Computed values

Formula	Symmetry	Method	Result
AlLaMgPd2	P4/nmm	r2SCAN meta-GGA	imaginary part of the interband dielectric function at 0.5 eV 102; imaginary part of the interband dielectric function at 0.75 eV 46; imaginary part of the interband dielectric function at 1 eV 27; imaginary part of the interband dielectric function at 1.25 eV 20; imaginary part of the interband dielectric function at 1.5 eV 17; imaginary part of the interband dielectric function at 2 eV 11
CrCu2Te4	I-42m	r2SCAN+rVV10	absolute local spin moment on Cr including SOC 2.34 μ_B; absolute local spin moment on Te including SOC 0.14 μ_B